{"compound": "triclinic potassium lead oxide K4PbO4", "space_group": "P-1", "system": "mobile holes (h⁺)", "method": "r2SCAN + SOC", "remark": "The holes are so heavy that they may hop rather than move in bands, which the calculation assumes", "Seebeck coefficient at 900 K (doping 1e+18 per cm³) [μV/K]": 918, "Seebeck coefficient at 900 K (doping 1e+19 per cm³) [μV/K]": 719, "Seebeck coefficient at 900 K (doping 1e+20 per cm³) [μV/K]": 521, "Seebeck coefficient at 900 K (doping 1e+21 per cm³) [μV/K]": 323}
{"compound": "hexagonal zinc indium gallium oxide Zn2InGaO5", "space_group": "P6_3/mmc", "system": "conduction electrons", "method": "HSE06 + SOC", "Seebeck coefficient at 900 K (doping 1e+18 per cm³) [μV/K]": -468, "Seebeck coefficient at 900 K (doping 1e+19 per cm³) [μV/K]": -274, "Seebeck coefficient at 900 K (doping 1e+20 per cm³) [μV/K]": -107}
{"compound": "orthorhombic SrYCuTe2Se", "space_group": "Cmcm", "system": "conduction electrons", "method": "r2SCAN + SOC", "remark": "The undoped crystal's own electrons and holes change the coefficient by 10 μV/K or more up to 10¹⁸ per cm³ at 900 K, and the second set's often at heavier doping and lower temperature too. Those values hang on the gap, and on giving electrons and holes the same relaxation time. r2SCAN usually makes a gap too narrow. HSE06 gives these bands a gap of 1.10 eV", "Seebeck coefficient at 900 K (doping 1e+18 per cm³) [μV/K]": -391, "Seebeck coefficient at 900 K (doping 1e+19 per cm³) [μV/K]": -364, "Seebeck coefficient at 900 K (doping 1e+20 per cm³) [μV/K]": -182}
{"compound": "monoclinic barium silver vanadium sulfide BaAgVS4", "space_group": "P2_1/m", "system": "mobile holes (h⁺)", "method": "r2SCAN + SOC", "remark": "The undoped crystal's own electrons and holes change the coefficient by 10 μV/K or more up to 10¹⁸ per cm³ at 900 K, and the second set's often at heavier doping and lower temperature too. Those values hang on the gap, and on giving electrons and holes the same relaxation time. r2SCAN usually makes a gap too narrow", "Seebeck coefficient at 900 K (doping 1e+18 per cm³) [μV/K]": 587, "Seebeck coefficient at 900 K (doping 1e+19 per cm³) [μV/K]": 556, "Seebeck coefficient at 900 K (doping 1e+20 per cm³) [μV/K]": 361, "Seebeck coefficient at 900 K (doping 1e+21 per cm³) [μV/K]": 173}
{"compound": "orthorhombic CuGeIrS4", "space_group": "Imma", "system": "conduction electrons", "method": "HSE06 + SOC", "Seebeck coefficient at 900 K (doping 1e+18 per cm³) [μV/K]": -570, "Seebeck coefficient at 900 K (doping 1e+19 per cm³) [μV/K]": -375, "Seebeck coefficient at 900 K (doping 1e+20 per cm³) [μV/K]": -195, "Seebeck coefficient at 900 K (doping 1e+21 per cm³) [μV/K]": -74}
{"compound": "monoclinic Zn3SeS2", "space_group": "Cc", "system": "mobile holes (h⁺)", "method": "HSE06 + SOC", "Seebeck coefficient at 900 K (doping 1e+18 per cm³) [μV/K]": 711, "Seebeck coefficient at 900 K (doping 1e+19 per cm³) [μV/K]": 513, "Seebeck coefficient at 900 K (doping 1e+20 per cm³) [μV/K]": 319, "Seebeck coefficient at 900 K (doping 1e+21 per cm³) [μV/K]": 147}
{"compound": "CaSnSiO5", "space_group": "C2/c", "system": "electrons", "method": "r2SCAN + SOC", "Seebeck coefficient at 900 K (doping 1e+18 per cm³) [μV/K]": -532, "Seebeck coefficient at 900 K (doping 1e+19 per cm³) [μV/K]": -336, "Seebeck coefficient at 900 K (doping 1e+20 per cm³) [μV/K]": -154}
{"compound": "hexagonal molybdenum telluride MoTe2", "space_group": "P-6m2", "system": "conduction electrons", "method": "HSE06 + SOC", "Seebeck coefficient at 900 K (doping 1e+18 per cm³) [μV/K]": -747, "Seebeck coefficient at 900 K (doping 1e+19 per cm³) [μV/K]": -566, "Seebeck coefficient at 900 K (doping 1e+20 per cm³) [μV/K]": -369, "Seebeck coefficient at 900 K (doping 1e+21 per cm³) [μV/K]": -178}